Simulation summary

* Sc2SbTe in P6_3/mmc: r2SCAN+rVV10 pressure coefficient of the highest-frequency mode 5.4 cm-1/GPa, mode gamma of the highest-energy phonon 1.65, minimum mode Grüneisen parameter for frequencies at or above 50 cm-1 1.2, bulk modulus 71 GPa